DFT results

Tl6SI4 (P4/mnc) | r²SCAN+rVV10 | electron mass (in the ab plane) 0.55 m_e | electron mass (along c) 0.14 m_e